DFT results

According to PET-OMAD-S+D3(BJ) (machine-learned potential), trigonal Al₄As₃Ga₂Sb₃ (space group P3m1) has a lowest optical phonon frequency at Γ (imaginary shown as negative) of 32.65 cm-1. At the MACE-MPA-0 (machine-learned potential) level, B20 NiSi (space group P2₁3) (ε_biax = -3% in the (001) plane, all other strains zero) shows a lowest optical phonon frequency at Γ (imaginary shown as negative) of 153.8 cm-1.